Ca2FeN2 (No. 62) by r²SCAN → electron mass parallel to the b-axis 0.52 mₑ, electron effective mass along [100] 3.9 mₑ, electron effective mass along c 11 mₑ
gamma-NiB4O7 by HSE → theoretical band gap 5.10 eV
NaMnBr4 (No. 15) by r2SCAN+U+rVV10 → theoretical lowest direct bandgap 0.83 eV
orthorhombic ZnAs(001) on orthorhombic BiTaO4(010) by r2SCAN+rVV10 → interfacial work of separation 0.30 J/m², closest atomic contact across the interface 3.01 Å, interfacial dipole shift 0.50 eV
TiNb5Sb2 (No. 115) by GGA-PBEsol → softest optical mode frequency at q = 0 (negative if unstable) 103.8 cm⁻¹
Ba2CaRe2N6 (No. 12) by r²SCAN → mean atomic volume 18.5 Å³ per atom
MgCdZnTe3 (No. 3) by GGA-PBEsol → mean atomic volume 28.2 Å³ per atom
In3GeO6 (No. 206) by r2SCAN, for the best-conducting or the mean polarisation → lowest plasmon energy (best-conducting or mean polarization) 1.78 eV
Re4Al11 (No. 2) by r²SCAN → intraband plasma frequency 1.70 eV, rms band velocity at the Fermi level 2.45 ×10⁵ m/s, ρ0 × λ 44.7 ×10⁻¹⁶ Ω m², lowest plasma frequency ωp 1.23 eV, maximum plasma frequency 1.92 eV, resistivity × MFP along the best axis 36.3 ×10⁻¹⁶ Ω m²
α-quartz SiO2 (P3221), As on Si's site next to a vacancy of Si by HSE (remark: As_Si–v_Si(-1) has rearranged away from the named sites; the host may rearrange around As_Si–v_Si(-1); the host may rearrange around v_Si(-2)) → pairing energy (positive if bound) for (As_Si-v_Si)′ formed from As_Si^• + v_Si′′ 3.67 eV
Ba3Ti3O6(BO3)2 (No. 189) by r2SCAN shifted to the HSE06 gap → photon energy at which the direct absorption coefficient reaches 1 μm⁻¹ 4.18 eV, theoretical absorption onset energy minus bandgap 0.45 eV, photon energy at which the direct absorption coefficient reaches 10 μm⁻¹ 4.72 eV, absorption coefficient at 589 nm from direct transitions 0.00 per μm, η_max of an ideal 0.5 μm thick solar cell (direct transitions only) 0.0 %
TiNbAl2 (No. 123), 2 + 2 superlattice by r²SCAN → mean atomic volume 16.4 Å³ per atom
Mg2Zn2S3Te (P3m1), at 2 GPa by r2SCAN0 → theoretical minimum direct energy gap 2.112 eV
MgTiAs2O6 (No. 156) by r²SCAN (remark: without LO-TO splitting) → maximum zone-center phonon frequency (no LO-TO splitting) 842 cm⁻¹
K2La4Cu4S9 (No. 12) by r²SCAN → electron band mass 0.86 mₑ
Ca4Ir7Sb6 (No. 229) by PBEsol + spin-orbit coupling → temperature coefficient of resistivity at 300 K 0.35 % per K, 77 K resistivity 21 μΩ-cm, 300 K resistivity of a 8 nm line along the most conductive of the three axes 150 μΩ-cm, current-weighted electron mean free path at 300 K 4.6 nm, Drude momentum relaxation time at 300 K 12 fs, carrier thermal conductivity at 300 K according to the Wiedemann–Franz law 6.4 W/m-K
Sr2Al3Si (No. 25) by r²SCAN → ΔEf -0.38 eV per atom
tetragonal MnAl(101) on tetragonal HfH2(101) by r2SCAN+rVV10 → interfacial work of separation 2.55 J/m², closest atomic contact across the interface 1.87 Å, junction contact potential 1.01 eV
CsClI6 (No. 166) by LDA → Debye temperature from elastic constants 113.7 K
PdTi2O6 (No. 136), (110) slab by the study of adsorption in HSE06+D4 (starting from r2SCAN's structures) → H adsorption energy (HSE06+D4) -3.28 eV
L10 NiPd (P4/mmm) by GGA-PBEsol → polycrystalline P-wave velocity 5.404 km s⁻¹, speed of sound (shear waves, polycrystal) 2.736 km s⁻¹, Debye temperature from elastic constants 392.5 K
melt-quenched amorphous Ge-Se-Te-Sn (29 at.% Se, 28 at.% Te and 11 at.% Sn, balance Ge) by r2SCAN with HSE06's shift (remark: a learned potential made the glass; this method failed a lab check: Tauc gap, between like materials) → theoretical band gap energy by the Tauc method 0.674 eV
AgMg2InS4 (No. 8) by r²SCAN (remark: signs depend on the cell's orientation) → electro-optic coefficient r31 2.22 pm/V, electro-optic coefficient r62 -1.90 pm/V, electro-optic coefficient r23 1.24 pm/V, electro-optic coefficient r53 1.17 pm/V, electro-optic coefficient r11 0.95 pm/V, electro-optic coefficient r21 -0.85 pm/V
La2IrZn3Ga4 (No. 115) by r²SCAN → real part of the relative permittivity at 633 nm -6.7, ε″(633 nm) 21